Computed values

monoclinic Zr3CO4 (C2/m) by r2SCAN+rVV10 -> volume 12 A^3/atom
cubic Y4AlSb (F-43m) by DFT (r2SCAN) -> volume 28 A^3/atom
orthorhombic CsKZnSn (Ama2) by DFT-PBEsol -> volume 38 A^3/atom
triclinic Bi15ScZr8O40 (P1) by r2SCANh -> volume 13 A^3/atom